* Ag<sub>4</sub>CdSi<sub>2</sub>S<sub>7</sub> (Cc), F<sub>S</sub> center, site 4a at 0.39 0.2 0.62, in the growth that favours it most: r²SCAN with HSE06 band edges formation energy with Fermi level at valence band top (charge +1) -0.07 eV, formation energy with Fermi level at valence band top (charge 0) 2.04 eV, formation energy with Fermi level at valence band top (charge -1) 3.47 eV, formation energy with Fermi level at valence band top (charge -2) 6.05 eV, formation energy with Fermi level at valence band top (charge -3) 8.91 eV
* ZnBe<sub>2</sub>Se<sub>3</sub> (Cc), Be<sub>i</sub> center, in the growth that favours it most: r²SCAN with HSE06 band edges (remark: further charges may be stable) formation energy with Fermi level at valence band top (charge -4) 17.98 eV
* K2GeAs2 (Ibam), O on As's site, in the growth that favours it most: r²SCAN+rVV10 with HSE06 band edges (remark: further charges may be stable) formation energy with Fermi level at valence band top (charge +1) 0.48 eV, formation energy with Fermi level at valence band top (charge -1) 2.38 eV
* gold(III) oxide (Au<sub>2</sub>O<sub>3</sub>) (Fdd2), Au<sub>i</sub> center, in equilibrium with the phases into which the crystal would decompose: r²SCAN with HSE06 band edges formation energy with Fermi level at valence band top (charge +2) 1.06 eV, formation energy with Fermi level at valence band top (charge +1) 1.72 eV, formation energy with Fermi level at valence band top (charge 0) 3.59 eV
* double perovskite tricalcium tungstate, Cl<sub>O</sub> center, site 4e at 0.26 0.73 0.43, in the growth that favours it most: r²SCAN with HSE06 band edges (remark: further charges may be stable) formation energy with Fermi level at valence band top (charge +1) -1.89 eV
* double perovskite Sr<sub>2</sub>InNbO<sub>6</sub> (P2<sub>1</sub>/c), Li<sub>Sr</sub> center, in the growth that favours it most: r²SCAN with HSE06 band edges formation energy with Fermi level at valence band top (charge +1) 1.50 eV, formation energy with Fermi level at valence band top (charge 0) 2.37 eV, formation energy with Fermi level at valence band top (charge -1) 3.27 eV
* Y<sub>3</sub>ScO<sub>6</sub> (R-3), Sc<sub>i</sub> center, in the growth that favours it most: r²SCAN with HSE06 band edges formation energy with Fermi level at valence band top (charge +3) -10.36 eV, formation energy with Fermi level at valence band top (charge +2) -6.57 eV, formation energy with Fermi level at valence band top (charge -1) 9.86 eV
* calcium pyrotantalate (Ca<sub>2</sub>Ta<sub>2</sub>O<sub>7</sub>) (C2/m), Ni<sub>Ta</sub> center, in the growth that favours it most: r²SCAN with HSE06 band edges (remark: further charges may be stable) formation energy with Fermi level at valence band top (charge +3) 2.05 eV, formation energy with Fermi level at valence band top (charge +1) 2.41 eV, formation energy with Fermi level at valence band top (charge 0) 3.75 eV, formation energy with Fermi level at valence band top (charge -1) 5.55 eV, formation energy with Fermi level at valence band top (charge -2) 8.46 eV
* beryllium carbide (Be<sub>2</sub>C) (Fm-3m), Mg<sub>Be</sub> center, in the growth that favours it most: r²SCAN with HSE06 band edges formation energy with Fermi level at valence band top (charge 0) 2.45 eV
* Mg2InPN4 (Pmn21), interstitial In, in equilibrium with the phases into which the crystal would decompose: r²SCAN with HSE06 band edges (remark: further charges may be stable) formation energy with Fermi level at valence band top (charge +1) 4.87 eV
* MgInAlTe<sub>4</sub> (I-4), V<sub>Al</sub> center, in the growth that favours it most: r²SCAN+rVV10 with HSE06 band edges formation energy with Fermi level at valence band top (charge +3) 1.13 eV, formation energy with Fermi level at valence band top (charge +2) 1.40 eV, formation energy with Fermi level at valence band top (charge +1) 1.75 eV, formation energy with Fermi level at valence band top (charge 0) 2.22 eV, formation energy with Fermi level at valence band top (charge -1) 3.06 eV, formation energy with Fermi level at valence band top (charge -2) 4.33 eV
* lithium scandate (LiScO<sub>2</sub>) (I4<sub>1</sub>/amd), Li<sub>i</sub> center, in the growth that favours it most: r²SCAN with HSE06 band edges (remark: further charges may be stable) formation energy with Fermi level at valence band top (charge +1) -3.41 eV, formation energy with Fermi level at valence band top (charge 0) 1.86 eV
* inverse spinel magnesium orthostannate (Imma), Sn<sub>Mg</sub> center, site 4c at 0.25 0.25 0.25, in the growth that favours it most: r²SCAN with HSE06 band edges (remark: further charges may be stable) formation energy with Fermi level at valence band top (charge +2) -5.29 eV
* tetragonal indium sulfide, S<sub>i</sub> center, in the growth that favours it most: r²SCAN with HSE06 band edges formation energy with Fermi level at valence band top (charge +2) -1.08 eV, formation energy with Fermi level at valence band top (charge 0) 1.40 eV
* wolframite-type gallium tantalate (P2/c), vanadium replacing Ta, in the growth that favours it most: r²SCAN with HSE06 band edges (remark: further charges may be stable) formation energy with Fermi level at valence band top (charge -2) 7.62 eV, formation energy with Fermi level at valence band top (charge -3) 12.69 eV
* dithorium oxide phosphate (Th<sub>2</sub>O(PO<sub>4</sub>)<sub>2</sub>) (Cmce), S<sub>O</sub> center, site 8f at 0 0.05 0.62, in the growth that favours it most: r²SCAN with HSE06 band edges (remark: further charges may be stable) formation energy with Fermi level at valence band top (charge +3) -3.70 eV, formation energy with Fermi level at valence band top (charge +2) -3.03 eV, formation energy with Fermi level at valence band top (charge +1) -0.53 eV, formation energy with Fermi level at valence band top (charge 0) 0.86 eV, formation energy with Fermi level at valence band top (charge -2) 11.30 eV